First-principles data

According to PBEsol, monoclinic CsSbO2 in C2/c, #15 has a unit-cell volume (16 atoms) of 374.7 Å³.

At the MACE-MPA-0 (machine-learned potential) level, tetragonal Rh4NiPdZn6 in I4/mmm, #139 shows a volume of the unit cell of 328.6 Å³ and a number of atoms in the cell of 24.

According to PBEsol, monoclinic Ca2MgN2 in C2/m, #12 has a unit cell volume of 339.5 Å³ and a number of atoms in the cell of 20.

At the PBE level, B20 CoSi in P213 shows a unit cell volume of 86.90 Å³, a number of atoms in the cell of 8 and a volume per atom of 10.86 Å³.

At the MACE-MPA-0 (machine-learned potential) level, tetragonal Ti5MnRh4 in P4/mmm, #123 shows a cell volume of 145.7 Å³ and a number of formula units Z of 1.

At the EAM (force field) level, orthorhombic FeCoNi in Pnma, #62 shows a volume of the unit cell of 134.6 Å³, a number of formula units Z of 4 and a volume per atom of 11.22 Å³.

According to MACE-MPA-0 (machine-learned potential), orthorhombic Li2CdSnTe2Se2 in Fmm2, #42 has a cell volume of 965.9 Å³ and a number of formula units Z of 4.

According to r2SCAN, ScAlSi2O7 in C2 has a unit-cell volume (Z = 2) of 229.8 Å³.

At the r2SCAN level, hexagonal ThRu3B2 in P6/mmm, #191 shows a unit cell volume (6 atoms) of 81.00 Å³ and a volume per atom of 13.50 Å³.

At the r2SCAN+rVV10 level, triclinic UI4Br in P-1, #2 shows a unit cell volume of 503.8 Å³ and a number of atoms in the cell of 12.

At the PET-OMat-S (machine-learned potential) level, tetragonal In2AsSb in P-4m2, #115 shows a volume of the unit cell of 132.1 Å³ and a number of formula units Z of 1.

At the PBEsol level, tetragonal TaAl3 (tantalum trialuminide) in P4/mmm, #123 shows a volume of the unit cell of 65.73 Å³, a number of formula units Z of 1 and a volume per atom of 16.43 Å³.

According to r2SCAN, rhombohedral Li5Ti8O16 in R-3m, #166 has a cell volume (hexagonal axes, Z = 3) of 881.3 Å³.

At the PBE level, trigonal GaAlNAs in P3m1, #156 shows a cell volume V of 66.35 Å³, a number of formula units Z of 1 and a volume per atom of 16.59 Å³.

At the PBEsol level, rutile iridium(IV) oxide shows a unit-cell volume (6 atoms) of 63.65 Å³.

According to PET-OMat-S (machine-learned potential), orthorhombic VPdPt in Pmmn, #59 has a cell volume V of 87.49 Å³, a number of atoms in the cell of 6 and a volume per atom of 14.58 Å³.

At the r2SCAN+rVV10 level, Co6TiSi4 in P-6m2 shows a cell volume V of 124.5 Å³ and a number of atoms in the cell of 11.

According to vdW-DF-cx, Ba3Bi2Te2S4 in R-3m has a cell volume V (hexagonal axes, 33 atoms) of 1039 Å³.

At the r2SCAN level, cubic NaS (disodium disulfide) in Pm-3m, #221 shows a unit cell volume (2 atoms) of 38.06 Å³.

According to revPBE, Li3In in Fm-3m has a volume of the conventional unit cell (16 atoms) of 307.5 Å³ and a volume per atom of 19.22 Å³.

According to HSEsol, CoPtAl2 in P21 has a volume of the conventional unit cell of 106.5 Å³ and a number of atoms in the cell of 8.

According to PBEsol, cubic AgLa in Pm-3m, #221 has a conventional cell volume of 52.89 Å³, a number of atoms in the cell of 2 and a volume per atom of 26.44 Å³.

According to SevenNet-l3i5 (machine-learned potential), cubic ZnLa3O in Pm-3m, #221 has a conventional cell volume (5 atoms) of 131.5 Å³.

At the PBEsol level, tetragonal TiZn2Sn in P4/mmm, #123 shows a unit-cell volume (Z = 1) of 64.87 Å³.